First-principles data

At the r²SCAN+U+rVV10 level, Fe$_2$SrCl$_8$ (space group C2/c) shows a hole effective mass at 2° from the a axis of 15 mₑ and a hole mass along the b-axis of 39 mₑ.